Compound & Symmetry & Method & Calculated band gap [eV] \\
\hline
HfSn4SSe9 & No. 8 & rVV10 & 0.00 \\
Na2Pd3O4 & No. 71 & HSE & 1.98 \\